ZnBeSi₂O₆ (#21) by r2SCAN, Reuss's bound at 300 K → r2SCAN Reuss-averaged bulk modulus at 300 K 138 GPa